First-principles data

formula; symmetry; system; theory; third-order anharmonic force in classically sampled thermal configurations as a percent of the harmonic force; four-phonon share of heat-carrying phonon scattering in per cent; Wigner coherence term as a percentage of total κL
monoclinic Cu₂CoSiO₅; C2/m; at a temperature of 300 K; r2SCAN+U; 16; 15; 12